* CdZn11W12O48 (C2, No. 5): r2SCANh unit cell volume 1588 Å³, number of atoms in the cell 144, volume per atom 11.03 Å³
* SnO2 (tin dioxide) (Fd-3m, No. 227): DFT-PBEsol volume of the unit cell 691.8 Å³, number of formula units Z 8
* ZrTiNb2I12 (C2/m): r2SCAN+D3(BJ) volume of the unit cell (32 atoms) 1151 Å³
* Rb2Sn2S3 (I213, No. 199): r2SCAN+rVV10 cell volume 983.9 Å³, number of formula units Z 4
* InAl2Bi3 (P3m1): PET-MAD-S 1.6 (machine-learned potential) unit cell volume (6 atoms) 205.5 Å³
* Rb2HgTe2 (Ibam): DFT-PBE cell volume V 875.2 Å³, number of atoms in the cell 20, volume per atom 43.76 Å³
* BeCdO2 (P3m1, No. 156): DFT-PBE unit cell volume (Z = 3) 137.5 Å³
* W3Co3Al2 (R32): DFT-HSE06 volume of the unit cell (hexagonal axes) 317.4 Å³, number of formula units Z 3